DFT results

[HSE06] aluminum nitride (AlN), pair made of substitutional Ca on the Al site and substitutional Sc on the Al site (remark: shallow levels aren't counted): highest stable charge state = 1 e, lowest stable q = -1 e
[HSE06] cubic yttrium oxide, pair made of substitutional Al on the Y site and substitutional Zr on the Y site (remark: shallow levels aren't counted): highest stable charge state = 2 e, lowest stable q = -1 e
[HSE06] cubic Sc2O3 (Ia-3), interstitial H (remark: shallow levels aren't counted): highest stable charge state = 1 e, lowest stable q = -1 e
[HSE06] gallium nitride (GaN), pair made of substitutional Fe on the Ga site and substitutional Ge on the Ga site (remark: shallow levels aren't counted): highest stable charge state = 1 e, lowest stable q = 0 e
[HSE06] diamond (carbon), substitutional As impurity (remark: shallow levels aren't counted): highest stable charge state = 1 e, lowest stable q = 0 e
[HSE06] zinc-blende AlAs (F-43m), Be on Al's site next to interstitial H (remark: shallow levels aren't counted): highest stable charge state = 0 e
[HSE06] ordered Hf₀.₅Zr₀.₅O₂ (Pc), pair made of substitutional Mg on the Hf site and substitutional Si on the Hf site, an ordered alloy (remark: the host may rearrange around Mg_Hf–Si_Hf(+1); a lower state of Mg_Hf–Si_Hf(+1) may be missing; shallow levels aren't counted): highest stable charge state = 1 e
[HSE06] monoclinic ZrO2 (P21/c), W on Zr's site (remark: shallow levels aren't counted): highest stable charge state = 2 e, lowest stable q = -1 e
[HSE06] β-Ga2O3 (C2/m), F on O's site next to a vacancy of O (remark: shallow levels aren't counted): highest stable charge state = 3 e, lowest stable q = 1 e
[HSE06] low quartz (silica), substitutional Zr on the Si site (remark: shallow levels aren't counted): highest stable charge state = 0 e, lowest stable q = -1 e